Simulation summary

Zr$_2$Cu (No. 140)
functional: PBEsol, harmonic
ratio of upper to lower edge frequency of the lowest phonon band gap (PBEsol, 1 if no gap): 1
zero-point vibrational energy calculated with PBEsol: 25.7 meV/atom
S$_{vib}$ (298 K, PBEsol): 112.8 J/(mol K)

Nd$_2$ThN$_3$ (No. 139)
functional: PBEsol, quasi-harmonic to first order, at constant pressure, with the electrons' part, if any
C$_p$ at 300 K (PBEsol): 135.0 J/(mol K)

SrP (P-62m)
functional: PBEsol
softest optical mode frequency at q = 0 (negative if unstable): 104.9 cm-1
directionally averaged linear coefficient of thermal expansion (CTE) at 300 K: 11.89 10⁻⁶/K
Grüneisen constant γ at 300 K: 1.234
C$_P$(T = 300 K): 47.30 J/(mol K)
entropy at 298.15 K: 67.02 J/(mol K)

sinoite (disilicon dinitride oxide) (Si2N2O), at 8 GPa
functional: PET-OMAD-S (machine-learned potential)
softest optical mode frequency at q = 0 (negative if unstable): 214.8 cm-1
directionally averaged linear coefficient of thermal expansion (CTE) at 300 K: 3.615 10⁻⁶/K
Grüneisen constant γ at 300 K: 0.503
C$_P$(T = 300 K): 68.10 J/(mol K)
entropy at 298.15 K: 52.35 J/(mol K)
lab value: Si2N2O (Cmc21) at ambient pressure: linear thermal expansion coefficient 4.3 10⁻⁶/K (ceramic, 298 to 1273 K); Si2N2O (sinoite, Cmc21) at ambient pressure: standard entropy 44.26 J/(mol K) (298.15 K)

orthorhombic strontium cadmium oxide SrCdO2 (Pmmm, No. 47)
functional: a learned potential, harmonic, on a structure that the potential relaxed and DFT didn't
upper-to-lower edge frequency ratio of the lowest phonon band gap (machine-learning potential, 1 if no gap): 1
zero-point energy from a machine-learned potential: 43.3 meV/atom
vibrational entropy at 298 K from a machine-learning potential: 110.0 J/(mol K)

L12 scandium trialuminide (ScAl3)
functional: PBEsol, quasi-harmonic to first order, at constant pressure
C$_p$ at 300 K (PBEsol): 91.6 J/(mol K)

cadmium telluride (CdTe) (No. 36)
functional: PBEsol
directionally averaged linear coefficient of thermal expansion (CTE) at 300 K: 4.042 10⁻⁶/K
Grüneisen constant γ at 300 K: 0.425
C$_P$(T = 300 K): 48.78 J/(mol K)
entropy at 298.15 K: 95.78 J/(mol K)
lab value: CdTe (F-43m): linear thermal expansion coefficient 4.9 10⁻⁶/K (300 K), standard entropy 100 J/(mol K) (single crystal, 298 K); CdTe (cubic, F-43m): heat capacity 49.2 J/(mol K) (300 K); CdTe (zincblende, F-43m): Grüneisen parameter -0.85 (low-temperature limit, from thermal expansion)

La$_2$MgGeO$_6$ (No. 148), element: La
functional: r2SCAN, harmonic, at constant volume
r²SCAN-calculated harmonic lattice heat capacity C$_v$ at 298 K: 194 J/(mol K)

monoclinic ZrO2 (P21/c)
functional: PET-OMAD-S (machine-learned potential)
softest optical mode frequency at q = 0 (negative if unstable): 96.46 cm-1
directionally averaged linear coefficient of thermal expansion (CTE) at 300 K: 5.253 10⁻⁶/K
Grüneisen constant γ at 300 K: 0.766
C$_P$(T = 300 K): 57.27 J/(mol K)
entropy at 298.15 K: 51.30 J/(mol K)
lab value: linear thermal expansion coefficient 7.7 10⁻⁶/K (monoclinic, ceramic, mean up to the upper temperature), heat capacity 56.1 J/(mol K) (baddeleyite, 298 K), standard entropy 50.367 J/(mol K) (monoclinic, 298 K)

cubic tantalum carbide (TaC), at 5 GPa
functional: LDA
directionally averaged linear coefficient of thermal expansion (CTE) at 300 K: 4.760 10⁻⁶/K
Grüneisen constant γ at 300 K: 1.920
C$_P$(T = 300 K): 36.70 J/(mol K)
entropy at 298.15 K: 40.26 J/(mol K)
lab value: TaC (Fm-3m) at ambient pressure: standard entropy 10.1 cal/(mol K) (S(298.15 K) - S(0 K)); TaC (cubic, Fm-3m) at ambient pressure: heat capacity 36.6 J/(mol K); TaC (fcc, Fm-3m) at ambient pressure: linear thermal expansion coefficient 6.29 10⁻⁶/K

Ag2BiTeI3 (Pm)
functional: r2SCAN+rVV10, harmonic
ratio of the frequencies just above and just below the lowest phonon gap in r2SCAN (1 for a gapless spectrum): 1
zero-point energy (r2SCAN): 14.7 meV/atom
harmonic vibrational entropy at 298 K from r2SCAN: 371.7 J/(mol K)
r²SCAN-calculated harmonic lattice heat capacity C$_v$ at 298 K: 172.2 J/(mol K)

cubic K$_2$Sn$_2$O$_3$
functional: PBEsol, quasi-harmonic to first order, at constant pressure, with the electrons' part, if any
C$_p$ at 300 K (PBEsol): 163.1 J/(mol K)

LaCuO$_2$ (No. 166)
functional: PET-MAD, quasi-harmonic to first order, at constant pressure (on a structure that the potential relaxed and DFT didn't)
molar heat capacity C$_p$ at 300 K using a machine-learning force field: 84.4 J/(mol K)

NbAuZn (No. 194)
functional: PET-MAD, harmonic, at constant volume, on a structure that the potential relaxed and DFT didn't
harmonic phonon heat capacity at 298 K calculated with a machine-learned potential: 72.0 J/(mol K)

zincblende gallium arsenide (GaAs)
functional: PET-OMAD-S (machine-learned potential)
directionally averaged linear coefficient of thermal expansion (CTE) at 300 K: 6.344 10⁻⁶/K
Grüneisen constant γ at 300 K: 0.709
C$_P$(T = 300 K): 46.88 J/(mol K)
entropy at 298.15 K: 67.50 J/(mol K)
lab value: linear thermal expansion coefficient 5.9 10⁻⁶/K (zincblende, 300 K), Grüneisen parameter 0.75 (high-temperature value, thermal expansion), heat capacity 50.6 J/(mol K) (zincblende, 300 K), standard entropy 64.2 J/(mol K) (298 K)

LiZnGa (No. 187)
functional: PBEsol, harmonic
ratio of upper to lower edge frequency of the lowest phonon band gap (PBEsol, 1 if no gap): 1.12
zero-point vibrational energy calculated with PBEsol: 33.8 meV/atom
S$_{vib}$ (298 K, PBEsol): 101.1 J/(mol K)